First-principles data

Task: estimate the r2SCAN+U result for Tutton salt Tl$_{2}$Mn(SeO$_{4}$)$_{2}$·6H$_{2}$O.
Answer: number of 1s electrons per hydrogen atom in filled states 0.4, centroid of the occupied H 1s PDOS (E$_{VBM}$ = 0) -8.15 eV, number of 4p electrons per selenium atom in filled states 1.4, centroid of the occupied Se 4p PDOS (E$_{VBM}$ = 0) -6.53 eV, number of 2p electrons per oxygen atom in filled states 5.0 and centroid of the occupied O 2p PDOS (E$_{VBM}$ = 0) -4.21 eV

Q: What does DFT (PBEsol) give for tetragonal Bi$_{2}$O$_{2}$Se in I4/mmm, tetragonal (under 5 GPa)?
A: The calculated energy band gap is 0.52 eV.